First-principles data

Compound & Space group & Method & Result \\
\hline
Hf$_{4}$Bi$_{3}$ & I$\bar{4}$3d, #220 & r²SCAN & states at Fermi level with spin-orbit coupling 0.73 per eV per atom \\
Mg$_{2}$TaPt$_{3}$ & P4/mmm, #123 & r²SCAN & states at Fermi level with spin-orbit coupling 0.41 per eV per atom; cohesive energy with spin-orbit coupling 5.19 eV/atom \\
ScHfZn$_{3}$ & Cmcm, #63 & r²SCAN & states at Fermi level with spin-orbit coupling 0.75 per eV per atom; cohesive energy with spin-orbit coupling 3.22 eV/atom \\
Ca$_{2}$IrAg & P4/mmm, #123 & r²SCAN & states at Fermi level with spin-orbit coupling 0.27 per eV per atom \\